Calculations on monoclinic BiO6SbW (#5) with r²SCAN yield a net magnetic moment of 0.00 μB/formula unit.
Calculations on cubic NbRu2Ti (#225) with r²SCAN yield a net magnetic moment of 0.00 μB/formula unit.
Calculations on L10 PtCo (P4/mmm) with GGA-PBEsol (remark: not the ground state) yield a magnetic moment of 0.00 μB per formula unit.
Calculations on CdZn2O3 (Cc) with r²SCAN+rVV10 yield a magnetic moment of 0.00 μB/formula unit.
With r²SCAN+rVV10, we obtain for orthorhombic AuCs2Sb (#63) a net moment per formula unit of 0.00 μB.
With r²SCAN, we obtain for tetragonal HfN2Zr (#123) a net moment per formula unit of 0.00 μB.
Calculations on orthorhombic O4Tl3V (#44) with r²SCAN yield a net magnetic moment of 0.00 μB/formula unit.
Calculations on hexagonal HfRaS3 (#194) with r²SCAN yield a total spin moment of 0.00 μB per formula unit.
Calculations on YPtSi (P-62m) with r²SCAN yield a total magnetic moment per formula unit of 0.00 μB.
With r²SCAN, we obtain for rhombohedral Cu3LaTe3 (#148) a total magnetic moment of 0.00 μB/formula unit.
With r²SCAN, we obtain for tetragonal BNaS6Sn2 (#122) a net moment of 0.00 μB per formula unit.
Calculations on orthorhombic IrMnNiV (#47) with r²SCAN (remark: doubtful) yield a net moment per formula unit of 2.43 μB.
With r²SCAN, we obtain for tetragonal AlZr2 (#140) a magnetic moment per formula unit of 0.00 μB.
Calculations on trigonal FO3PSn (#147) with r²SCAN+rVV10 yield a magnetic moment of 0.00 μB/formula unit.
With OFR2, we obtain for cubic Fe4PdV (#216) (remark: doubtful) a magnetic moment of 6.18 μB per formula unit.
With r²SCAN, we obtain for tetragonal Co3Ir4 (#139) (remark: another spin order may be lower) a net moment of 5.82 μB per formula unit.
Calculations on rhombohedral Mn2S3 (#167) with HSE12 yield a magnetic moment per formula unit of 0.00 μB.
Calculations on orthorhombic Ge3Lu3Y2 (#38) with r²SCAN yield a magnetic moment of 0.00 μB/formula unit.
With r²SCAN+rVV10, we obtain for triclinic Cu2Hg3S4 (#2) a magnetic moment of 0.00 μB per formula unit.
Calculations on monoclinic NaO8P2Sb (#12) with r²SCAN yield a total spin moment of 0.00 μB per formula unit.
Calculations on tetragonal Al3Mn2Ru (#123) with r²SCAN (remark: another spin order may be lower) yield a magnetic moment per formula unit of 6.10 μB.
With GGA-PBE, we obtain for tetragonal C5ScTi4 (#87) a total spin moment of 0.00 μB/formula unit.
With r²SCAN+rVV10, we obtain for Rb2CeYS4 (P2/m) a magnetic moment per formula unit of 1.00 μB.
Calculations on rock-salt NNp with DFT-LDA (remark: another spin order may be lower) yield a total spin moment of 2.55 μB per formula unit.
With r²SCAN, we obtain for tetragonal MnRu5V2 (#139) a net moment per formula unit of 3.07 μB.
With r²SCAN, we obtain for hexagonal As3Li5MgZn (#186) a total spin moment of 0.00 μB/formula unit.
With r²SCAN, we obtain for orthorhombic NPtV3 (#47) a net moment per formula unit of 0.00 μB.
Calculations on trigonal Bi2K2Se6Sn (#162) with r²SCAN+rVV10 yield a net magnetic moment of 0.00 μB/formula unit.
Calculations on orthorhombic B4CrGd (#55) with PBE+U yield a total magnetic moment of 0.00 μB/formula unit.
Calculations on rhombohedral HMnO3P (#148) with PBE+U yield a net magnetic moment of 0.00 μB/formula unit.
With r²SCAN+rVV10, we obtain for triclinic C32H28CuN4O8 (#2) a total spin moment of 1.00 μB/formula unit.
Calculations on rhombohedral AgCl3Ge (#146) with r²SCAN+rVV10 yield a net magnetic moment of 0.00 μB per formula unit.